Crystal, Space group, Functional, Remark, Result
ordered CaSe0.5Te0.5, "R-3m, no. 166", PET-OMAD-S (machine-learned potential), -, "unit-cell volume (hexagonal axes, 12 atoms) 337.2 Å³; volume per atom 28.10 Å³"
Ga4CO4, "I-4, no. 82", SCAN, -, volume of the conventional unit cell 232.6 Å³; number of atoms in the cell 18; volume per atom 12.92 Å³
Fe7Pt8Ni, "Cmmm, no. 65", EAM (force field), -, conventional cell volume 409.9 Å³; number of formula units Z 2
Cu2HgIn2Se5, "Cm, no. 8", GGA-PBEsol, -, cell volume V 499.4 Å³; number of atoms in the cell 20
ZrTi2N4, "Cmcm, no. 63", HSE, -, unit cell volume (Z = 4) 286.6 Å³
IrRh2Al3, "P4/mmm, no. 123", HSE, -, volume of the unit cell 78.88 Å³; number of atoms in the cell 6
Fe6In2N, "P4/mmm, no. 123", PET-OMat-S (machine-learned potential), -, unit cell volume (Z = 1) 114.6 Å³; volume per atom 12.73 Å³
NaTaSeF4, "Cc, no. 9", r2SCAN+rVV10, -, unit-cell volume 502.6 Å³; number of atoms in the cell 28
cubic indium oxide, -, HSE, -, unit-cell volume (80 atoms) 1042 Å³; volume per atom 13.03 Å³
Ta3Pd2, I4/mmm, EAM (force field), -, volume of the conventional unit cell 173.2 Å³; number of atoms in the cell 10
MnCu2, "I4/mmm, no. 139", r²SCAN, -, cell volume V (Z = 2) 75.24 Å³
TiTaNbIr, "F-43m, no. 216", HSE, -, unit-cell volume 256.1 Å³; number of atoms in the cell 16; volume per atom 16.00 Å³
Cs2LiVS4, "Fddd, no. 70", r²SCAN, -, volume of the unit cell 2000 Å³; number of formula units Z 8
Pu2Pd2In, "P4/mbm, no. 127", GGA-PBEsol, not the ground state, unit-cell volume (Z = 2) 215.8 Å³
MnRuPt8, "P4/m, no. 83", r²SCAN, -, volume of the conventional unit cell (Z = 1) 149.9 Å³
La2FeScO6, "P4/mmm, no. 123", PBEsol+U, -, unit cell volume (Z = 1) 119.7 Å³; volume per atom 11.97 Å³
Sc2InYN4, P4mm, r²SCAN, -, conventional cell volume (Z = 1) 101.2 Å³
Sr2Ge2Si, P41212, r²SCAN, -, unit cell volume 1116 Å³; number of formula units Z 8; volume per atom 27.91 Å³
LiClF6, "R-3, no. 148", HSE, doubtful: it relaxed to a cell whose proportions differ from the given one's by over 8%, "unit cell volume (hexagonal axes, 24 atoms) 348.3 Å³"
CsNiO, "Cmcm, no. 63", r²SCAN, -, cell volume 301.4 Å³; number of formula units Z 4
Cu4Si, "P213, no. 198", r²SCAN, -, unit cell volume 233.6 Å³; number of formula units Z 4
beta-FeB, Pnma, GGA-PBE, -, volume of the conventional unit cell (Z = 4) 63.65 Å³; volume per atom 7.956 Å³
Au2GaSb, "Pmn21, no. 31", GGA-PBE, -, unit cell volume 169.3 Å³; number of atoms in the cell 8
InAlBr4, Pnna, r²SCAN, -, unit-cell volume 834.7 Å³; number of atoms in the cell 24